- Sn2GeF8 in C2/m, electron transport: HSE06 + SOC Seebeck coefficient at 300 K (doping 1e+18 per cm³) -623 μV/K, Seebeck coefficient at 300 K (doping 1e+19 per cm³) -427 μV/K, Seebeck coefficient at 300 K (doping 1e+20 per cm³) -240 μV/K, Seebeck coefficient at 300 K (doping 1e+21 per cm³) -88 μV/K
- K2ZrSi3O9 in P63/m, electrons: HSE06 + SOC Seebeck coefficient at 900 K (doping 1e+18 per cm³) -610 μV/K, Seebeck coefficient at 900 K (doping 1e+19 per cm³) -414 μV/K, Seebeck coefficient at 900 K (doping 1e+20 per cm³) -234 μV/K, Seebeck coefficient at 900 K (doping 1e+21 per cm³) -122 μV/K
- ordered TiPtGe0.5Si0.5 in R3m: LDA (remark: doubtful) mean electronic relative permittivity 18.62, long-wavelength refractive index (mean over directions) 4.315
- CSe2 in P42/mnm, at 3 GPa: LDA electron effective mass 0.68 m_e
- LuAuGe in P63mc: r2SCAN + SOC (remark: The undoped crystal's own electrons and holes change the coefficient by 10 μV/K or more up to 10²⁰ per cm³ at 300 K, up to 10²⁰ at 600 K and up to 10²⁰ at 900 K, and the second set's often at heavier doping and lower temperature too. Those values, of which some even have their sign reversed, hang on the overlap, and on giving electrons and holes the same relaxation time. r2SCAN can close a real gap) undoped conductivity over relaxation time (a, 300 K) 38 ×10¹⁸ per Ω m s, undoped conductivity over relaxation time (a, 600 K) 43 ×10¹⁸ per Ω m s, undoped conductivity over relaxation time (a, 900 K) 50 ×10¹⁸ per Ω m s, undoped conductivity over relaxation time (c, 300 K) 17 ×10¹⁸ per Ω m s, undoped conductivity over relaxation time (c, 600 K) 19 ×10¹⁸ per Ω m s, undoped conductivity over relaxation time (c, 900 K) 24 ×10¹⁸ per Ω m s
- BaPd2Sn2 in P21/m: r2SCAN mean Bader charge (Ba) 1.28 e, mean Bader charge (Pd) -0.82 e, mean Bader charge (Sn) 0.17 e
- CaRhGa3 in I4mm: PBEsol density of states within about 0.4 eV of the Fermi level 0.474 states/eV per atom
- Zr2TiO6 in P21/c: r2SCAN volume 11.3 Å³/atom